Calculated properties

We ran PBEsol+U on MgNb3O8 in Cm, monoclinic (remark: signs depend on the cell's orientation) and found that its piezoelectric stress coefficient (e11) is 0.47 C/m², its piezoelectric stress coefficient (e12) is 0.16 C/m², its piezoelectric stress coefficient (e13) is -0.18 C/m², its piezoelectric stress coefficient (e15) is -0.04 C/m², its piezoelectric stress coefficient (e24) is -0.56 C/m² and its piezoelectric stress coefficient (e26) is -0.15 C/m².
We ran PBEsol+U on MgMnTi(PO4)3 in Cc, monoclinic (remark: signs depend on the cell's orientation) and found that its piezoelectric stress coefficient (e31) is 0.19 C/m², its piezoelectric stress coefficient (e32) is -0.05 C/m², its piezoelectric stress coefficient (e33) is 0.18 C/m² and its piezoelectric stress coefficient (e35) is -0.04 C/m².
When WMoSeS3 in P-6m2, hexagonal is calculated with r2SCAN+rVV10 and r2SCAN (remark: signs depend on the cell's orientation), the piezoelectric stress coefficient (e22) is 0.09 C/m².
We ran PBEsol+U on SnV3O8 in P1 (remark: signs depend on the cell's orientation) and found that its piezoelectric stress coefficient (e31) is -0.23 C/m², its piezoelectric stress coefficient (e32) is -0.71 C/m², its piezoelectric stress coefficient (e33) is -0.94 C/m², its piezoelectric stress coefficient (e34) is -0.23 C/m², its piezoelectric stress coefficient (e35) is 0.14 C/m² and its piezoelectric stress coefficient (e36) is -0.37 C/m².